Calculated properties

Q: What does derived from the RPA on the spins' coupling (on r²SCAN+U's orbitals) give for thortveitite-type Mn2P2O7 (C2/m) (remark: too small to rank the orders)?
A: The abs(ΔE_RPA) between FM and the lowest-lying non-FM ordering is 2 meV per magnetic atom.